Task: estimate the PBEsol+DMFT result for a (001) film of Ta2Rh2In (about 8 Å thick (on the ordered crystal's own axes), with Nb for the outermost Ta).
Answer: Sommerfeld parameter γ 11.660 mJ/(mol K²)

Task: estimate the PBEsol+DMFT result for NbAuAl (space group P63/mmc).
Answer: Sommerfeld parameter γ 6.300 mJ/(mol K²)

Task: estimate the PBEsol+DMFT result for Ba2PtNiSe6 (space group Fm-3m).
Answer: Sommerfeld parameter γ 20.70 mJ/(mol K²)

Q: What does PBEsol+DMFT give for Z phase (NbCrN)?
A: The Sommerfeld parameter γ is 3.054 mJ/(mol K²).